## hcp Fe, +1.5% [0001]/[1-100] shear strain
vdW-DF2 results
lowest optical phonon at the zone centre (negative if imaginary): 215.4 cm⁻¹

## zinc indium selenide ZnIn2Se4 (P-42m, #111), -1% equibiaxial strain in (001)
HSE results
lowest optical phonon at the zone centre (negative if imaginary): 57.32 cm⁻¹